Calculated properties

[r2SCAN meta-GGA] orthorhombic HfTi₅Zn₆ (Immm): energy above hull = 35 meV/atom, cohesive energy = 3.44 eV/atom, states at Fermi level = 0.27 per eV per atom, unenhanced Sommerfeld coefficient = 7.7 mJ/(mol K²), density = 7.15 g/cm³, formation energy with spin-orbit coupling = -0.225 eV/atom
[r2SCAN meta-GGA] monoclinic Gd₅Pd₂O₁₂ (C2/m): energy above hull = 26 meV/atom, cohesive energy = 5.93 eV/atom, states at Fermi level = 0.47 per eV per atom, unenhanced Sommerfeld coefficient = 21.1 mJ/(mol K²), density = 7.66 g/cm³
[r2SCAN meta-GGA] trigonal Ca₂Ir₁₂P₇ (P-3): energy above hull = 25 meV/atom, cohesive energy = 6.07 eV/atom, states at Fermi level = 0.51 per eV per atom, unenhanced Sommerfeld coefficient = 25.2 mJ/(mol K²), density = 14.03 g/cm³, formation energy with spin-orbit coupling = -0.642 eV/atom
[r2SCAN meta-GGA] YFeSn3 (Amm2): energy above hull = 171 meV/atom, cohesive energy = 3.93 eV/atom, states at Fermi level = 0.43 per eV per atom, unenhanced Sommerfeld coefficient = 5.00 mJ/(mol K²), density = 6.90 g/cm³, formation energy with spin-orbit coupling = -0.214 eV/atom
[r2SCAN meta-GGA] tetragonal Ca₂Rh₅InP₂ (P4/mbm): energy above hull = 0.0 meV/atom, cohesive energy = 4.93 eV/atom, states at Fermi level = 0.25 per eV per atom, unenhanced Sommerfeld coefficient = 5.9 mJ/(mol K²), density = 7.84 g/cm³
[r2SCAN meta-GGA] hexagonal V₄InC₂S (P-6m2): energy above hull = 64 meV/atom, cohesive energy = 5.57 eV/atom, states at Fermi level = 0.71 per eV per atom, unenhanced Sommerfeld coefficient = 13.44 mJ/(mol K²), density = 6.37 g/cm³
[r²SCAN+rVV10] monoclinic CaSO₄·2H₂O (C2/c): isochoric heat capacity (50 K) = 30 J/(mol K), isochoric heat capacity (100 K) = 76 J/(mol K), isochoric heat capacity (200 K) = 134 J/(mol K), isochoric heat capacity (298 K) = 170 J/(mol K), isochoric heat capacity (600 K) = 226 J/(mol K), isochoric heat capacity (1000 K) = 253 J/(mol K); vs observed: heat capacity 186.02 J/(mol K) for CaSO4(H2O)2 (gypsum (selenite), 298 K)
[r2SCAN meta-GGA] hexagonal Sc₃Sn (P6₃/mmc): energy above hull = 0.0 meV/atom, cohesive energy = 4.35 eV/atom, states at Fermi level = 0.49 per eV per atom, unenhanced Sommerfeld coefficient = 4.60 mJ/(mol K²), density = 4.62 g/cm³, formation energy with spin-orbit coupling = -0.509 eV/atom
[r2SCAN meta-GGA] tetragonal La₂Rh₃AlSi₄ (P-4m2): energy above hull = 70 meV/atom, cohesive energy = 5.60 eV/atom, states at Fermi level = 0.50 per eV per atom, unenhanced Sommerfeld coefficient = 11.8 mJ/(mol K²), density = 6.71 g/cm³
[r2SCAN meta-GGA] tetragonal EuCu₂Ge₂ (I4/mmm): energy above hull = 0.0 meV/atom, cohesive energy = 4.03 eV/atom, states at Fermi level = 0.50 per eV per atom, unenhanced Sommerfeld coefficient = 5.90 mJ/(mol K²), density = 7.98 g/cm³
[r2SCAN meta-GGA] Y5ZnS4 (I4/m): energy above hull = 0.0 meV/atom, cohesive energy = 5.29 eV/atom, states at Fermi level = 0.31 per eV per atom, unenhanced Sommerfeld coefficient = 7.4 mJ/(mol K²), density = 4.83 g/cm³
[r2SCAN meta-GGA] orthorhombic Zr₂Ni₃P₃ (Pnma): energy above hull = 0.0 meV/atom, cohesive energy = 5.57 eV/atom, states at Fermi level = 0.47 per eV per atom, unenhanced Sommerfeld coefficient = 8.80 mJ/(mol K²), density = 6.74 g/cm³
[r²SCAN+rVV10] a-P₁₆O₆₀Al₈Na₁₄K₂ (remark: a learned potential made the glass): vibrational entropy at 300 K = 2.19 k_B per atom, zero-point energy = 89.4 meV/atom
[r2SCAN meta-GGA] MnRhPd14 (Amm2): energy above hull = 32 meV/atom, cohesive energy = 4.20 eV/atom, states at Fermi level = 1.06 per eV per atom, unenhanced Sommerfeld coefficient = 40.0 mJ/(mol K²), density = 11.46 g/cm³
[PBEsol+DMFT] tetragonal MgScNi (I4mm): electronic heat capacity coefficient γ = 4.599 mJ/(mol K²)
[r2SCAN meta-GGA] cubic NbCoRuGa (F-43m): energy above hull = 67 meV/atom, cohesive energy = 5.47 eV/atom, states at Fermi level = 0.36 per eV per atom, unenhanced Sommerfeld coefficient = 3.40 mJ/(mol K²), density = 9.56 g/cm³
[r2SCAN meta-GGA] tetragonal GdHgSbO (P4/nmm): energy above hull = 181 meV/atom, cohesive energy = 4.09 eV/atom, states at Fermi level = 0.18 per eV per atom, unenhanced Sommerfeld coefficient = 1.68 mJ/(mol K²), density = 9.42 g/cm³, formation energy with spin-orbit coupling = -1.644 eV/atom
[PBEsol+DMFT] tetragonal ScNi₄As₂ (P4₂/mnm): electronic heat capacity coefficient γ = 12.341 mJ/(mol K²)
[r2SCAN meta-GGA] La3Ga3Al2SnO14 (P321): isochoric heat capacity (50 K) = 80 J/(mol K), isochoric heat capacity (100 K) = 191 J/(mol K), isochoric heat capacity (200 K) = 343 J/(mol K), isochoric heat capacity (298 K) = 430 J/(mol K), isochoric heat capacity (600 K) = 527 J/(mol K), isochoric heat capacity (1000 K) = 557 J/(mol K)
[DFT (PBEsol)] trigonal GaAlN₂ (P3m1): lowest optical phonon at the zone centre (negative if imaginary) = 181.2 cm⁻¹, mean linear thermal expansion coefficient at 300 K = 3.369 10⁻⁶/K, thermal expansion coefficient across the c axis at 300 K = 3.483 10⁻⁶/K, thermal expansion coefficient along the c axis at 300 K = 3.143 10⁻⁶/K, mean Grüneisen parameter at 300 K = 0.786, heat capacity at constant pressure at 300 K = 66.40 J/(mol K)
[PBEsol+DMFT] orthorhombic CoReS₄ (Cmmm): electronic heat capacity coefficient γ = 15.240 mJ/(mol K²)
[PBEsol+DMFT] triclinic La₆IrCo (P-1): electronic heat capacity coefficient γ = 16.632 mJ/(mol K²)
[r²SCAN+rVV10] CaSb2F12 (P-1): vibrational entropy (50 K) = 57 J/(mol K), vibrational entropy (100 K) = 138 J/(mol K), vibrational entropy (200 K) = 282 J/(mol K), vibrational entropy (298 K) = 393 J/(mol K), vibrational entropy (600 K) = 624 J/(mol K), vibrational entropy (1000 K) = 808 J/(mol K)
[r2SCAN meta-GGA] tetragonal SrRhN (P4₂/mmc): energy above hull = 0.0 meV/atom, cohesive energy = 4.67 eV/atom, states at Fermi level = 0.36 per eV per atom, unenhanced Sommerfeld coefficient = 2.55 mJ/(mol K²), density = 6.16 g/cm³
[r2SCAN meta-GGA] rhombohedral Au₂SnSb (R-3m): energy above hull = 34 meV/atom, cohesive energy = 3.22 eV/atom, states at Fermi level = 0.44 per eV per atom, unenhanced Sommerfeld coefficient = 4.12 mJ/(mol K²), density = 11.41 g/cm³, formation energy with spin-orbit coupling = -0.053 eV/atom
[r2SCAN meta-GGA] tetragonal CoPt₆Cu (P4/mmm): energy above hull = 0.0 meV/atom, cohesive energy = 5.48 eV/atom, states at Fermi level = 0.76 per eV per atom, unenhanced Sommerfeld coefficient = 14.32 mJ/(mol K²), density = 18.57 g/cm³, formation energy with spin-orbit coupling = -0.125 eV/atom
[r²SCAN, quasi-harmonic to first order, at constant pressure, with the electrons' part, if any] tetragonal Fe₅GaGe₂ (I4/mmm): heat capacity at constant pressure at 300 K by r2SCAN = 193.6 J/(mol K)
[r2SCAN meta-GGA] tetragonal Ba₂Ag₄Au₃In (P-4m2): energy above hull = 76 meV/atom, cohesive energy = 3.21 eV/atom, states at Fermi level = 0.37 per eV per atom, unenhanced Sommerfeld coefficient = 8.8 mJ/(mol K²), density = 9.46 g/cm³, formation energy with spin-orbit coupling = -0.386 eV/atom
[r2SCAN meta-GGA] cubic Mg₅Pt₁₀Si₁₆ (F-43m): energy above hull = 0.0 meV/atom, cohesive energy = 5.14 eV/atom, states at Fermi level = 0.17 per eV per atom, unenhanced Sommerfeld coefficient = 12.4 mJ/(mol K²), density = 8.36 g/cm³, formation energy with spin-orbit coupling = -0.608 eV/atom
[PBEsol+DMFT] monoclinic HfTaNbWC₄ (Cm): electronic heat capacity coefficient γ = 5.864 mJ/(mol K²)
[r2SCAN meta-GGA] tetragonal Y₂FeIr₄P₃ (P-4m2): energy above hull = 35 meV/atom, cohesive energy = 6.17 eV/atom, states at Fermi level = 0.21 per eV per atom, unenhanced Sommerfeld coefficient = 4.9 mJ/(mol K²), density = 11.33 g/cm³, formation energy with spin-orbit coupling = -1.001 eV/atom
[r2SCAN meta-GGA] monoclinic Sc₄Pt₂Zn₅ (P2/m): energy above hull = 120 meV/atom, cohesive energy = 3.79 eV/atom, states at Fermi level = 0.54 per eV per atom, unenhanced Sommerfeld coefficient = 14.1 mJ/(mol K²), density = 7.46 g/cm³, formation energy with spin-orbit coupling = -0.619 eV/atom